Simulation summary

r2SCAN predicts that BiAu₂Tb₅ (#140) (remark: 4f levels left out) has an energy above the ground-state hull of 12 meV atom⁻¹, a N(E_F) of 0.80 per eV per atom, an unenhanced Sommerfeld coefficient γ of 15.04 mJ/(mol K²), a theoretical density of 10.7 g/cm3 and a ΔH_f (incl. SOC) of -0.812 eV atom⁻¹.

PBEsol+DMFT predicts that Cu₄Co₃ (#146) has a γ of 119.70 mJ/(mol K²).

r2SCAN gives CrNiP (P-62m) an energy above the ground-state hull of 19 meV atom⁻¹, an E_coh per atom of 4.43 eV atom⁻¹, a N(E_F) of 0.24 per eV per atom, an unenhanced Sommerfeld coefficient γ of 1.71 mJ/(mol K²) and a theoretical density of 6.57 g/cm3.

r²SCAN, harmonic, at constant volume predicts that Hf4NbGe4 (Pnma) has a molar heat capacity at constant volume at 298 K (harmonic, r²SCAN) of 211.5 J/(mol K).

r2SCAN predicts that In₂Nb₁₃ (#2) has an energy above the ground-state hull of 21 meV atom⁻¹, an E_coh per atom of 5.92 eV atom⁻¹, a N(E_F) of 0.94 per eV per atom, an unenhanced Sommerfeld coefficient γ of 33.1 mJ/(mol K²) and a theoretical density of 8.63 g/cm3.

r2SCAN predicts that Sc₂C₃N₆ (#12) has a frequency of the lowest Γ-point optical mode (negative values denote imaginary frequencies) of 162.2 1/cm, a direction-averaged CLTE at 300 K of 9.956 ppm/K, a thermodynamic Grüneisen parameter γ_th at 300 K of 1.383, a heat capacity C_p at 300 K of 176.2 J/(mol K) and a S_298.15 of 158.1 J/(mol K).

r2SCAN predicts that Ba2Pd5Ga3 (Ibam) has an energy above the ground-state hull of 79 meV atom⁻¹, an E_coh per atom of 3.99 eV atom⁻¹, a N(E_F) of 0.38 per eV per atom, an unenhanced Sommerfeld coefficient γ of 9.0 mJ/(mol K²) and a theoretical density of 7.96 g/cm3.

r2SCAN gives Ni₀.₅₅Zr₀.₂₆W₀.₀₉N₀.₁ glass (remark: a learned potential made the glass) a lattice vibrational entropy at 300 K of 3.78 k_B per atom and a ZPVE of 36.9 meV atom⁻¹.

r2SCAN predicts that Pt₂ZrCaAs₂ (#194) has an energy above the ground-state hull of 35 meV atom⁻¹, an E_coh per atom of 5.29 eV atom⁻¹, a N(E_F) of 0.38 per eV per atom, an unenhanced Sommerfeld coefficient γ of 5.40 mJ/(mol K²), a theoretical density of 9.40 g/cm3 and a ΔH_f (incl. SOC) of -1.131 eV atom⁻¹.

r2SCAN gives PrZr3F15 (R3m) a C_v(50 K) of 86 J/(mol K), a C_v(100 K) of 205 J/(mol K), a C_v(200 K) of 342 J/(mol K), a C_v(298 K) of 399 J/(mol K), a C_v(600 K) of 452 J/(mol K) and a C_v(1000 K) of 466 J/(mol K).

r2SCAN predicts that Ni₀.₆₃Ti₀.₂₁P₀.₁₆ glass (remark: a learned potential made the glass) has a N(E_F) of 0.67 per eV per atom and a bare Sommerfeld coefficient of 1.9 ×10⁻⁴ k_B/K per atom.

r2SCAN gives GaPtEr (#62) (remark: 4f levels left out) an energy above the ground-state hull of 0.0 meV atom⁻¹, a N(E_F) of 0.46 per eV per atom, an unenhanced Sommerfeld coefficient γ of 3.27 mJ/(mol K²), a theoretical density of 12.64 g/cm3 and a ΔH_f (incl. SOC) of -1.218 eV atom⁻¹.

PBEsol gives CrMgO₄ (#63) a direction-averaged CLTE at 300 K of 10.48 ppm/K, a thermodynamic Grüneisen parameter γ_th at 300 K of 0.803, a heat capacity C_p at 300 K of 107.52 J/(mol K) and a S_298.15 of 104.88 J/(mol K).

PET-OMAD-S (machine-learned potential) predicts that Mo₂LaSi₂C (#123) has a frequency of the lowest Γ-point optical mode (negative values denote imaginary frequencies) of 112.8 1/cm, a direction-averaged CLTE at 300 K of 8.906 ppm/K, a thermodynamic Grüneisen parameter γ_th at 300 K of 1.891, a heat capacity C_p at 300 K of 130.68 J/(mol K) and a S_298.15 of 152.76 J/(mol K).

PBEsol+DMFT gives ZnNi₂CaSr (#44) (on the lattice of SrCaPd2Zn) a γ of 7.685 mJ/(mol K²).

PBEsol+DMFT predicts that the (100) surface of LaCoBN (P4/nmm) (12.9 Å film) has a γ of 3.432 mJ/(mol K²).

PBEsol+DMFT gives D022 VPd3 (I4/mmm) (-1% biaxial strain in the (001) plane) a γ of 15.196 mJ/(mol K²).

r2SCAN gives SnHf₄SiC₂ (#187) an energy above the ground-state hull of 87 meV atom⁻¹, an E_coh per atom of 6.91 eV atom⁻¹, a N(E_F) of 0.28 per eV per atom, an unenhanced Sommerfeld coefficient γ of 5.28 mJ/(mol K²), a theoretical density of 11.21 g/cm3 and a ΔH_f (incl. SOC) of -0.840 eV atom⁻¹.

r²SCAN+rVV10 predicts that AuSr₂ (#12) has an energy above the ground-state hull of 19 meV atom⁻¹, an E_coh per atom of 3.11 eV atom⁻¹, a N(E_F) of 0.77 per eV per atom, an unenhanced Sommerfeld coefficient γ of 5.46 mJ/(mol K²), a theoretical density of 5.50 g/cm3 and a ΔH_f (incl. SOC) of -0.542 eV atom⁻¹.

PBEsol+DMFT predicts that Al₃Mo (#69) has a γ of 8.956 mJ/(mol K²).

PBEsol predicts that ZnHgCd₂Se₄ (#115) has a frequency of the lowest Γ-point optical mode (negative values denote imaginary frequencies) of 21.04 1/cm, a direction-averaged CLTE at 300 K of 4.251 ppm/K, a thermodynamic Grüneisen parameter γ_th at 300 K of 0.471, a heat capacity C_p at 300 K of 192.64 J/(mol K) and a S_298.15 of 345.76 J/(mol K).

r²SCAN+U predicts that Ni₃K₂F₈ (#12) has a C_v(50 K) of 53 J/(mol K), a C_v(100 K) of 139 J/(mol K), a C_v(200 K) of 242 J/(mol K), a C_v(298 K) of 281 J/(mol K), a C_v(600 K) of 312 J/(mol K) and a C_v(1000 K) of 320 J/(mol K).

r2SCAN gives Ti₄GeC₂ (#63) an energy above the ground-state hull of 32 meV atom⁻¹, an E_coh per atom of 6.29 eV atom⁻¹, a N(E_F) of 0.44 per eV per atom, an unenhanced Sommerfeld coefficient γ of 7.35 mJ/(mol K²) and a theoretical density of 5.30 g/cm3.

r2SCAN predicts that Sn₂Ga₉In (#123) has an energy above the ground-state hull of 158 meV atom⁻¹, an E_coh per atom of 2.71 eV atom⁻¹, a N(E_F) of 0.36 per eV per atom, an unenhanced Sommerfeld coefficient γ of 10.2 mJ/(mol K²), a theoretical density of 6.60 g/cm3 and a ΔH_f (incl. SOC) of 0.160 eV atom⁻¹.